Formula  Functional  Remark  Cahill-Pohl minimum thermal conductivity at 300 K [W/(m K)]  Cahill-Pohl minimum thermal conductivity at high temperature [W/(m K)]  Longitudinal speed of sound [km/s]  Transverse speed of sound [km/s]
Si<sub>62</sub>B<sub>22</sub>C<sub>10</sub>N<sub>6</sub> glass (at.%, 2.080 g/cc)  r²SCAN+rVV10  a learned potential made the glass  1.1  1.4  7.77  4.66
(SnO<sub>2</sub>)<sub>0.65</sub>(ZnO)<sub>0.22</sub>(WO<sub>3</sub>)<sub>0.13</sub> glass  r²SCAN+rVV10  a learned potential made the glass  0.91  1.0  4.83  2.56
amorphous Ge20Te58S22  r²SCAN+rVV10  a learned potential made the glass; its conductivities tend to be high  0.26  0.26  2.30  1.28
(SnO<sub>2</sub>)<sub>0.5</sub>(GeO<sub>2</sub>)<sub>0.3</sub>(ZnO)<sub>0.2</sub> glass  r²SCAN+rVV10  a learned potential made the glass  0.96  1.1  5.02  2.70
Al<sub>0.76</sub>Hf<sub>0.13</sub>Zr<sub>0.11</sub>O<sub>0.861</sub>N<sub>0.506</sub> glass  r²SCAN+rVV10  a learned potential made the glass  1.3  1.6  7.10  3.87
non-crystalline 46Ta2O5·54TiO2  r²SCAN+rVV10  a learned potential made the glass  0.84  0.92  4.40  2.40
(HfO<sub>2</sub>)<sub>0.45</sub>(SiO<sub>2</sub>)<sub>0.28</sub>(MgO)<sub>0.18</sub>(TiO<sub>2</sub>)<sub>0.09</sub> glass  r²SCAN+rVV10  a learned potential made the glass  0.98  1.1  5.06  2.72
(SiO<sub>2</sub>)<sub>0.522</sub>(B<sub>2</sub>O<sub>3</sub>)<sub>0.185</sub>(CaO)<sub>0.204</sub>(Y<sub>2</sub>O<sub>3</sub>)<sub>0.089</sub> glass  r²SCAN+rVV10  a learned potential made the glass  1.0  1.2  5.54  3.05
Sb<sub>20</sub>Te<sub>43</sub>Se<sub>37</sub> glass  r²SCAN+rVV10  a learned potential made the glass; its conductivities tend to be high  0.25  0.25  2.23  1.21
(HfO<sub>2</sub>)<sub>0.477</sub>(SiO<sub>2</sub>)<sub>0.386</sub>(Al<sub>2</sub>O<sub>3</sub>)<sub>0.136</sub> glass  r²SCAN+rVV10  a learned potential made the glass  0.98  1.1  5.18  2.83
(ZrO<sub>2</sub>)<sub>0.864</sub>(Al<sub>2</sub>O<sub>3</sub>)<sub>0.136</sub> glass  r²SCAN+rVV10  a learned potential made the glass  1.1  1.3  5.99  3.19
Si<sub>0.91</sub>Sr<sub>0.09</sub>O<sub>0.472</sub>N<sub>0.959</sub> glass  r²SCAN+rVV10  a learned potential made the glass  1.4  1.8  8.01  4.59
amorphous Si80Mg20 oxynitride with 16% N  r²SCAN+rVV10  a learned potential made the glass  1.2  1.5  6.87  4.02